Computed values

Within PBEsol+DMFT, PtTi4 (R-3m) (on the lattice of V4Pt) is found to have an electronic specific heat coefficient of 16.815 mJ/(mol K²).